{"formula": "Na2Co3Fe3Se6", "sg": "P3, no. 143", "xc": "r2SCAN", "net moment [μB per formula unit]": 0.98}
{"formula": "Ti3MoN4", "sg": "P63/mmc, no. 194", "xc": "r2SCAN", "magnetic moment per formula unit [μB]": 0.00}
{"formula": "AuAsS", "sg": "Pca21, no. 29", "xc": "vdW-DF3-opt2", "net magnetic moment [μB per formula unit]": 0.00}
{"formula": "Y8C3O2", "sg": "C2/m", "xc": "LDA", "magnetic moment per formula unit [μB]": 0.00}
{"formula": "SrCuO2", "sg": "P6/mmm", "xc": "r2SCAN", "remark": "the magnetic order is undecided", "total magnetic moment per formula unit [μB]": 0.33}
{"formula": "CsAgSiCl6", "sg": "P-421m, no. 113", "xc": "r2SCAN+rVV10", "net moment per formula unit [μB]": 0.00}
{"formula": "VCoP", "sg": "Pnma, no. 62", "xc": "PBEsol", "magnetic moment [μB/formula unit]": 0.00}
{"formula": "SnRu2Se4", "sg": "P1", "xc": "r2SCAN+rVV10", "remark": "the magnetic order is undecided", "total spin moment per formula unit [μB]": 0.01}
{"formula": "Y6PuO12", "sg": "R-3", "xc": "r2SCAN", "total spin moment [μB/formula unit]": 2.00}
{"formula": "cristobalite-type BPO4", "sg": "I-4", "xc": "r2SCAN", "total spin moment [μB per formula unit]": 0.00}
{"formula": "ScHfSn", "sg": "P4/nmm, no. 129", "xc": "LDA", "magnetic moment [μB/formula unit]": 0.00}
{"formula": "Nb2FeIr3", "sg": "Cmmm, no. 65", "xc": "TM", "remark": "another spin order may be lower", "total spin moment per formula unit [μB]": 0.99}
{"formula": "Cu3Zn(OH)6Cl2", "sg": "P-3m1", "xc": "r2SCAN+rVV10", "remark": "the magnetic order is undecided", "total spin moment [μB/formula unit]": 3.00}
{"formula": "KMgBi", "sg": "P4/nmm", "xc": "r2SCAN+rVV10", "total magnetic moment [μB/formula unit]": 0.00}
{"formula": "ScI3", "sg": "R-3, no. 148", "xc": "vdW-DF-cx", "net magnetic moment [μB per formula unit]": 0.00}
{"formula": "KNa2NiSn3", "sg": "Cmcm", "xc": "r2SCAN+rVV10", "net moment per formula unit [μB]": 0.00}
{"formula": "CoNi3Si4", "sg": "P21/m", "xc": "r2SCAN", "total spin moment [μB per formula unit]": 0.00}
{"formula": "Al2BP3O12", "sg": "C2, no. 5", "xc": "r2SCAN", "net magnetic moment per formula unit [μB]": 0.00}
{"formula": "Li4CoF7", "sg": "F-43m, no. 216", "xc": "r2SCAN+U", "net magnetic moment [μB/formula unit]": 0.00}
{"formula": "Nb3Mo18Tc4S47", "sg": "Cm, no. 8", "xc": "r2SCAN+rVV10", "remark": "the magnetic order is undecided", "total magnetic moment [μB per formula unit]": 3.00}
{"formula": "CuHgPu2O8", "sg": "Pm, no. 6", "xc": "r2SCAN", "net moment [μB per formula unit]": 0.00}
{"formula": "Ra2N2(CN2)", "sg": "C2/m, no. 12", "xc": "r2SCAN", "remark": "the magnetic order is undecided", "total magnetic moment [μB per formula unit]": 0.39}
{"formula": "MgAl2Ge2N4", "sg": "P-3m1", "xc": "r2SCAN", "total spin moment [μB/formula unit]": 0.00}
{"formula": "Fe6Ga2C", "sg": "P4/mmm, no. 123", "xc": "LDA", "net magnetic moment per formula unit [μB]": 10.10}